Calculated properties

- La2MnCuAs2O2 (space group P-4m2, #115): DFT-r2SCAN lanthanum phonon band centre 129 cm⁻¹, manganese phonon band centre 179 cm⁻¹, copper phonon band centre 119 cm⁻¹, arsenic phonon band centre 145 cm⁻¹, oxygen phonon band centre 362 cm⁻¹
- ordered SrNi2Sb1.5As0.5 (space group P-4m2, #115): DFT-r2SCAN σ_abs/V for a small spherical nanoparticle in water at λ = 400–700 nm 24 μm²/μm³, σ_abs/V for a small spherical nanoparticle in water at λ = 700–1350 nm 8.5 μm²/μm³